Co0.5Ni0.5TiO3 [R-3], statistically disordered mixed crystal by r2SCAN+U → E_f -2.5 eV/atom
F6Rb3Y [Fm-3m], (110) face, outermost layer 2 F, subsurface Rb3YF2 by r2SCAN meta-GGA → position of filled surface states above the valence band edge 0.35 eV, average surface stress (f_xx + f_yy)/2 (positive in tension) 0.3 N/m
BiIn2S4 [Imma], (011) face, outermost layer a half layer of Bi, subsurface In by r2SCAN+rVV10 → average surface stress (f_xx + f_yy)/2 (positive in tension) 1.1 N/m
Cs2ReClF5 [I4mm] by r2SCAN meta-GGA → total magnetic moment per atom 0.0 Bohr magnetons per atom
Hf5IrRu4 [P4/mmm] by r2SCAN meta-GGA → D(E_F) 0.30 per eV per atom
tungsten(110) (Im-3m)/cubic cobalt aluminide (110) stack by r2SCAN+rVV10 → work of separation W_sep 5.26 J/m², smallest cross-interface atomic separation 2.53 Å, work function of W minus that of CoAl -0.202 eV
N3OsRb4 [P-1] by r2SCAN+rVV10 → electron DOS effective mass 1.1 mₑ, effective density of states at the conduction band edge at 300 K 2.8e+19 cm^-3, energy difference from the first conduction band to the next with the same spin 0.11 eV, density of states effective mass of holes 18 mₑ, N_V (300 K) 1.9e+21 cm^-3, ΔE to next VB (same spin) 2.02 eV
Ga5Ni [I4/mcm] by r2SCAN meta-GGA → elastic stiffness constant C11 160 GPa, elastic stiffness constant C12 31.9 GPa, elastic stiffness constant C13 60.9 GPa, elastic stiffness constant C33 209 GPa, elastic stiffness constant C44 47.1 GPa, elastic stiffness constant C66 46.7 GPa